We ran PET-OMat-S (machine-learned potential) on the lead magnesium selenide Pb3MgSe4 in P4/mmm, No. 123 and found that its unit cell volume is 225.1 Å³, its number of formula units Z is 1 and its volume per atom is 28.14 Å³. We ran r²SCAN+rVV10 on Zr2BSb in P63/mmc and found that its unit cell volume (Z = 2) is 152.4 Å³. When α′-FeCo is calculated with MACE-MPA-0 (machine-learned potential), the unit cell volume (Z = 1) is 23.32 Å³. When the lithium antimonide Li7Sb in P-6m2, No. 187 is calculated with HSE06 hybrid DFT, the unit cell volume is 150.0 Å³ and the number of atoms in the cell is 8. When Yb3AgHg2Ge3 in Amm2 is calculated with HSE12, the unit cell volume (Z = 2) is 407.4 Å³. When the Y-Zr-Ir compound Y3ZrIr4 in P4/mmm, No. 123 is calculated with DFT (PBEsol), the unit cell volume is 151.6 Å³ and the number of formula units Z is 1. We ran PET-MAD-S 1.6 (machine-learned potential) on In2PtAg in P4/mmm (remark: doubtful: it relaxed to a cell whose proportions differ from the given one's by over 8%) and found that its unit cell volume is 75.30 Å³ and its number of formula units Z is 1. We ran DFT (PBE) on the Au-Cu-Sn compound Au3CuSn2 in Immm, No. 71 (remark: doubtful: it relaxed to a cell whose proportions differ from the given one's by over 8%) and found that its unit cell volume (12 atoms) is 242.3 Å³ and its volume per atom is 20.19 Å³. We ran DFT (PBEsol) on SnCdAg2Se2Te2 in C2, No. 5 and found that its unit cell volume (Z = 2) is 479.3 Å³. When the rubidium palladium gold chloride RbPdAuCl4 in P21/c, No. 14 is calculated with r2SCAN meta-GGA, the unit cell volume is 793.2 Å³ and the number of atoms in the cell is 28. When ZnBi in Pbca is calculated with DFT (PBE), the unit cell volume is 445.2 Å³ and the number of atoms in the cell is 16. We ran r2SCAN meta-GGA on LaGdO3 in P-3m1 and found that its unit cell volume is 153.2 Å³ and its number of formula units Z is 2. When the palladium nickel antimonide Pd14Ni6Sb7 in R-3, No. 148 is calculated with DFT (PBE), the unit cell volume (hexagonal axes, Z = 3) is 1306 Å³. We ran spline MEAM (force field) on fcc molybdenum and found that its unit cell volume (4 atoms) is 60.76 Å³ and its volume per atom is 15.19 Å³. We ran DFT (PBE) on ScCuO2 in P3m1 and found that its unit cell volume is 47.89 Å³, its number of atoms in the cell is 4 and its volume per atom is 11.97 Å³. When the Hf-Ni-Zn compound HfNiZn2 in F-43m, No. 216 is calculated with HSE06 hybrid DFT, the unit cell volume is 235.6 Å³, the number of atoms in the cell is 16 and the volume per atom is 14.73 Å³. When the barium hafnium nitride BaHfN2 in P4/nmm, No. 129 is calculated with r2SCAN meta-GGA, the unit cell volume (Z = 2) is 143.4 Å³ and the volume per atom is 17.92 Å³. We ran r2SCAN meta-GGA on the hafnium molybdenum oxide HfMo2O5 in C2/c, No. 15 and found that its unit cell volume is 1806 Å³, its number of atoms in the cell is 160 and its volume per atom is 11.29 Å³. We ran DFT (PBEsol) on the yttrium gallium nitride YGaN2 in P3m1, No. 156 and found that its unit cell volume is 116.3 Å³ and its number of atoms in the cell is 8. When the Hg-Cu compound HgCu4 in I4/m, No. 87 is calculated with SG4, the unit cell volume is 131.7 Å³ and the number of formula units Z is 2. When hafnium monosilicide (HfSi) in F-43m, No. 216 is calculated with DFT (PBE), the unit cell volume (Z = 4) is 221.9 Å³. When the lanthanum silver ruthenium oxide LaAgRuO4 in Pmc21, No. 26 is calculated with r2SCAN meta-GGA, the unit cell volume (70 atoms) is 959.7 Å³. We ran r2SCAN meta-GGA on hexagonal MnPtGa in P63/mmc and found that its unit cell volume is 90.54 Å³ and its number of formula units Z is 2. We ran r2SCAN meta-GGA on Bi6PuO12 in R-3 and found that its unit cell volume (hexagonal axes, 57 atoms) is 918.8 Å³.